DFT results

- TlCd₂AgSe₄ (No. 121): optB88-vdW volume of the unit cell (16 atoms) 487.6 Å³
- W₃Ti₂N₅ (No. 12): r²SCAN volume of the unit cell 216.2 Å³, number of formula units Z 2
- FeNbSb (No. 216): PBE+U volume of the unit cell 209.2 Å³, number of formula units Z 4
- Zr₃PbSi₄O₁₆ (No. 122): r2SCAN+rVV10 volume of the unit cell 1060 Å³, number of formula units Z 4